- VH4O2BrCl (Cm, #8): GGA-PBEsol (remark: not the ground state; doubtful: the cell and its end members may not have kept one structure) mixing enthalpy with respect to C2/m VH4O2Cl2 and C2/m VH4O2Br2 2.717 meV/atom